DFT results

At the r²SCAN+U+rVV10 level, Cs3Mn2I8 (R-3m) shows a total spin moment of 9.00 μB per formula unit. According to r²SCANh, Sr<sub>16</sub>UW<sub>7</sub>O<sub>40</sub> (#1) has a magnetic moment per formula unit of 0.00 μB. At the r²SCANh level, YCuOSe (P4/nmm) shows a magnetic moment per formula unit of 0.00 μB. At the rev-vdW-DF2 level, ZrNbFe4Sn2 (P4/mmm) shows a total spin moment of 0.00 μB per formula unit. At the RPBE level, Cr<sub>6</sub>RuCoN<sub>2</sub> (#123) (remark: another spin order may be lower) shows a total magnetization per formula unit of 1.62 Bohr magnetons. At the LDA (VWN) level, VS<sub>2</sub> (#194) shows a total magnetization of 0.00 μB per formula unit. At the PBE level, K<sub>2</sub>Cu<sub>2</sub>HfS<sub>4</sub> (#132) shows a magnetic moment of 0.00 μB per formula unit. According to PBE, SrCoGa (Pbcm) has a magnetic moment per formula unit of 0.08 μB. At the HSE06 level, GaAl<sub>2</sub>P<sub>3</sub> (#9) shows a magnetic moment of 0.00 μB per formula unit. At the MS-PBEl level, IrK₂Cl₂Br₄ (I4/mmm) (remark: another spin order may be lower) shows a magnetic moment per formula unit of 1.00 μB. At the PBE level, FeGe<sub>2</sub> (#140) (remark: in its own antiferromagnetic order) shows a magnetic moment of 0.00 μB per formula unit. At the r²SCAN+U level, K<sub>2</sub>Mn<sub>3</sub>F<sub>12</sub> (#21) shows a total spin moment of 11.00 μB/formula unit.